Calculated properties

SrC₂ (R-3m, #166) was studied in r2SCAN, where its density ρ equals 3.72 g cm⁻³, its energy above the convex hull of competing phases equals 151 meV per atom and its energy of cohesion equals 5.67 eV/atom. In experiments on SrC2 (tetragonal, I4/mmm), the density is 3.2 g/cm³. Within r2SCAN, OsCuBa₂O₆ (I4/m, #87) is found to have a density ρ of 7.74 g cm⁻³, an energy above the convex hull of competing phases of 13 meV per atom, an energy of cohesion of 5.23 eV/atom and a N(EF) of 0.63 per eV per atom. amorphous Si₂₁Li₁₃.₆B₆.₆O₅₈.₈ was studied in r²SCAN+rVV10 (remark: a learned potential made the glass), where its density ρ equals 2.222 g cm⁻³, its Young's modulus of elasticity equals 56.2 GPa, its mean number of nearest neighbours around a cation equals 3.76, its average nearest-neighbor bond length equals 1.707 Å and its energy of formation ΔEf equals -2.78 eV/atom. Within r2SCAN, Ti3Mn3C (Fd-3m) is found to have a density ρ of 5.63 g cm⁻³, an energy of cohesion of 4.84 eV/atom and a N(EF) of 0.63 per eV per atom. Pt₃Pd₃Ti₂ (P6₃/mmc, #194) was studied in r2SCAN, where its density ρ equals 13.94 g cm⁻³, its energy above the convex hull of competing phases equals -9 meV per atom, its energy of cohesion equals 5.66 eV/atom and its N(EF) equals 0.23 per eV per atom. InBe₃₁PTe₃₁ (Cm, #8) was studied in r2SCAN, where its density ρ equals 4.98 g cm⁻³ and its energy of cohesion equals 3.48 eV/atom. Within r²SCAN+rVV10, ZrO2 (P42/nmc) is found to have a density ρ of 6.09 g cm⁻³, an energy above the convex hull of competing phases of 20 meV per atom and an energy of cohesion of 7.67 eV/atom. Experimentally, it has a density of 5.94 g/cm³ (tetragonal). Experimentally, ZrO2 (phase not stated) has a cohesive energy of 7.573 eV per atom (heats of formation). Within r2SCAN, Hf₂Ba₃O₇ (I4/mmm, #139) is found to have a density ρ of 7.70 g cm⁻³, an energy above the convex hull of competing phases of -1 meV per atom and an energy of cohesion of 6.75 eV/atom. Within r2SCAN, Ni₃BaSe₄ (P6/mmm, #191) is found to have a density ρ of 5.43 g cm⁻³, an energy above the convex hull of competing phases of 146 meV per atom, an energy of cohesion of 3.98 eV/atom and a N(EF) of 0.07 per eV per atom. FeNi₂Ge (Fm-3m, #225) was studied in r2SCAN, where its density ρ equals 8.77 g cm⁻³, its energy above the convex hull of competing phases equals 59 meV per atom, its energy of cohesion equals 4.61 eV/atom and its N(EF) equals 0.43 per eV per atom. TcMgCN (R3m, #160) was studied in r2SCAN, where its density ρ equals 6.24 g cm⁻³, its energy above the convex hull of competing phases equals 238 meV per atom and its energy of cohesion equals 5.36 eV/atom. Within r²SCAN+rVV10, NiAs-type MnO (P63/mmc) is found to have a density ρ of 5.52 g cm⁻³, an energy above the convex hull of competing phases of 106 meV per atom and an energy of cohesion of 4.98 eV/atom. In the lab, MnO (Fm-3m) shows a density of 5.39 g/cm³ (single crystal, 298 K) and a cohesive energy of 219 kcal/mol (six-coordinate structure). Within r2SCAN, RhWTaTi (F-43m, #216) is found to have a density ρ of 13.60 g cm⁻³, a ⟨dNN⟩ of 2.734 Å, a lattice constant a of 6.315 Å and a W-site bond length averaged over the 8 nearest neighbours of 2.734 Å. Within r²SCAN+rVV10, Cd₁₆O₃S₁₃ (P-4m2, #115) is found to have a density ρ of 5.12 g cm⁻³, an energy above the convex hull of competing phases of 35 meV per atom and an energy of cohesion of 3.03 eV/atom. CdS₂O₇ (P-1, #2) was studied in PBEsol, where its density ρ equals 3.055 g cm⁻³, its ⟨dNN⟩ equals 1.551 Å, its lattice constant a equals 5.184 Å, its lattice parameter b equals 7.134 Å, its c-axis length equals 8.842 Å and its Cd-site bond length averaged over the 6 nearest neighbours equals 2.266 Å. C6H5BrN2 (P21/c) was studied in r²SCAN+rVV10, where its density ρ equals 1.87 g cm⁻³.